Simulation summary

Task: estimate the DFT-HSE06 result for chlorine diffusing interstitially in TiO2 (titanium dioxide) (rutile, singly negative) (remark: r2SCAN's barrier changed by +0.42 eV from the smaller supercell to the larger, so it may not be converged in the cell's size; In r2SCAN another form that isn't compact lies up to 0.5 eV below the one that the barrier counts from; r2SCAN's value in the smaller cell, where this and the later corrections are taken, differs from the larger cell's by 0.29 eV; this method missed its lab check).
Answer: ΔE_m for three-dimensional migration 1.44 eV